DFT results

Formula, Symmetry, Method, Remark, Net magnetic moment [μB/formula unit]
RhO(OH), No. 31, r2SCAN+D4, -, 0.00
CdFe₃O₄, No. 166, DFT (PBEsol), -, 0.00
Mg₃Fe₂₀B₆, No. 225, DFT (r2SCAN), -, 47.84
NiCoPd₃Al, No. 187, LDA+SOC, another spin order may be lower, 2.27
Cd4GeSe6, Cc, r2SCAN+rVV10, -, 0.00
CaNi₃Al₂, No. 191, DFT (r2SCAN), -, 0.00
RbCrI3, C2/m, mBJ, another spin order may be lower, 4.0
CsRbNp₂Cu₂S₆, No. 38, PBEsol+SOC, another spin order may be lower, 5.28
Cr2IrO6, P42/mnm, DFT (r2SCAN), -, 3.00
VMnAu₂, No. 99, DFT (r2SCAN), -, 1.03
Sr₇Ni₂MnO₁₂, No. 5, DFT (r2SCAN), another spin order may be lower, 4.99
Sr2FeTaO6, P4/mmm, r2SCAN+U, -, 0.00
Y₃AsO₆, No. 2, r2SCAN+rVV10, -, 0.00
Li₃Ti₂V₃FeCo₄Ge₅, No. 44, r2SCAN+rVV10, -, 0.00
MnIr₄, No. 87, DFT-LDA, not the ground state, 2.14
Au₂MoO₄, No. 15, DFT (r2SCAN), -, 0.00
Ba₃Sb₂Te₆, No. 2, r2SCAN+rVV10, -, 0.00
NaSrSiTe₃, No. 12, DFT (r2SCAN), -, 0.00
MnCoNiIn, No. 216, LDA+SOC, -, 4.82
Mn₂Fe₃Ni₃, No. 99, hybrid DFT (HSE06), another spin order may be lower, 19.28
TiV₂C₃, No. 139, DFT (r2SCAN), -, 0.00
Mn₂Ti₃O₈, No. 12, DFT (PBEsol), not the ground state, 10.00
CrNb₂O₆, No. 136, DFT (PBE), -, 0.00
BaMnSn, No. 129, r2SCAN+rVV10, -, 0.00